First-principles data

Q: What does Boltzmann equation in PET-MAD, on a structure that the potential relaxed and DFT didn't give for KInSb4 (C2) (temperature: 300)?
A: The wave-like tunneling fraction of κ_L at 300 K from the Boltzmann transport equation with a machine learning potential is 8.00 %, the 4ph share of the total scattering rate of heat-carrying phonons at 300 K (phonon BTE with an ML potential) is 17.0 %, the phonon mean free path at 50% cumulative lattice thermal conductivity at 300 K (BTE, machine-learning potential) is 13.0 nm, the aa component of the lattice thermal conductivity tensor at 300 K (phonon Boltzmann equation, ML interatomic potential) is 1.06 W/(m K), the κ_L along b at 300 K (BTE, MLIP) is 0.62 W/(m K) and the lattice contribution to the c-axis thermal conductivity at 300 K from Boltzmann transport theory with a machine learning potential (MLP) is 0.38 W/(m K).

Task: estimate the Boltzmann equation in PET-MAD, on a structure that the potential relaxed and DFT didn't result for ZrCoCuCdSb2 (R3m) (temperature: 300).
Answer: wave-like tunneling fraction of κ_L at 300 K from the Boltzmann transport equation with a machine learning potential 6.15 %, 4ph share of the total scattering rate of heat-carrying phonons at 300 K (phonon BTE with an ML potential) 7.7 %, phonon mean free path at 50% cumulative lattice thermal conductivity at 300 K (BTE, machine-learning potential) 21.8 nm, aa component of the lattice thermal conductivity tensor at 300 K (phonon Boltzmann equation, ML interatomic potential) 2.19 W/(m K), κ_L along b at 300 K (BTE, MLIP) 2.19 W/(m K) and lattice contribution to the c-axis thermal conductivity at 300 K from Boltzmann transport theory with a machine learning potential (MLP) 1.74 W/(m K)

Task: estimate the Boltzmann equation in PET-MAD, on a structure that the potential relaxed and DFT didn't result for CaSiN2 (P212121) (temperature: 300).
Answer: wave-like tunneling fraction of κ_L at 300 K from the Boltzmann transport equation with a machine learning potential 6.71 %, 4ph share of the total scattering rate of heat-carrying phonons at 300 K (phonon BTE with an ML potential) 4.9 %, phonon mean free path at 50% cumulative lattice thermal conductivity at 300 K (BTE, machine-learning potential) 27.8 nm, aa component of the lattice thermal conductivity tensor at 300 K (phonon Boltzmann equation, ML interatomic potential) 8.09 W/(m K), κ_L along b at 300 K (BTE, MLIP) 6.30 W/(m K) and lattice contribution to the c-axis thermal conductivity at 300 K from Boltzmann transport theory with a machine learning potential (MLP) 6.90 W/(m K)

Task: estimate the Boltzmann equation in PET-MAD, on a structure that the potential relaxed and DFT didn't result for CdIn3SnP5 (P1) (temperature: 300).
Answer: wave-like tunneling fraction of κ_L at 300 K from the Boltzmann transport equation with a machine learning potential 0.25 %, 4ph share of the total scattering rate of heat-carrying phonons at 300 K (phonon BTE with an ML potential) 16.2 %, phonon mean free path at 50% cumulative lattice thermal conductivity at 300 K (BTE, machine-learning potential) 408.2 nm, aa component of the lattice thermal conductivity tensor at 300 K (phonon Boltzmann equation, ML interatomic potential) 25.57 W/(m K), κ_L along b at 300 K (BTE, MLIP) 25.70 W/(m K) and lattice contribution to the c-axis thermal conductivity at 300 K from Boltzmann transport theory with a machine learning potential (MLP) 26.05 W/(m K)